Computed values

With r2SCAN+U, we obtain for Cr2Al3Y3O12 (Ia-3d) (300 K) an isotopically pure κ_ph of 10 W/m-K, a C_V of 2.64 MJ/(m³ K), a heat-capacity-weighted anharmonic linewidth (% of frequency) of 1.1 and a 100 × F_cubic/F_harmonic at classical thermal displacements of 13.